rhombohedral GaBiO3 (gallium bismuth oxide) (R-3c)
functional: MACE-MPA-0 (machine-learned potential)
unit-cell volume (hexagonal axes): 362.0 Å³
number of formula units Z: 6
volume per atom: 12.07 Å³

tetragonal LiNbO12Sr4Ta2 (I4/mmm)
functional: HSE06
unit cell volume: 519.7 Å³
number of atoms in the cell: 40

tetragonal MgBe2ZnSe4 (magnesium beryllium zinc selenide) (P-42m)
functional: r²SCAN+D3(BJ)-ATM
unit cell volume: 163.3 Å³
number of formula units Z: 1

orthorhombic CeNi2 intermetallic (Imma)
functional: PBE
volume of the unit cell: 206.5 Å³
number of formula units Z: 4

WC-type NNb
functional: mBEEF
unit cell volume (Z = 1): 21.39 Å³

monoclinic GeMg2S3 (P21/m)
functional: HSE06+D3
unit cell volume: 210.0 Å³
number of atoms in the cell: 12

trigonal IrPd2Sb6 (iridium palladium antimonide) (P-31m)
functional: r2SCAN
cell volume (9 atoms): 211.5 Å³

orthorhombic Ta2NbW13 intermetallic (Amm2)
functional: PBEsol
unit cell volume: 512.1 Å³
number of formula units Z: 2

orthorhombic ordered Ta0.5Nb0.5O2 (Cmmm)
functional: r2SCAN
unit cell volume (12 atoms): 141.1 Å³
volume per atom: 11.76 Å³

tetragonal Sr4YTe5 (strontium yttrium telluride) (I4/m)
functional: r2SCAN
unit cell volume: 710.2 Å³
number of formula units Z: 2
volume per atom: 35.51 Å³

monoclinic GdTiTaO6 (gadolinium titanium tantalum oxide) (P21/c)
functional: r2SCAN
unit cell volume (Z = 4): 429.1 Å³

Sc4AsS3 (I4/mmm)
functional: r2SCAN
unit-cell volume: 296.1 Å³
number of formula units Z: 2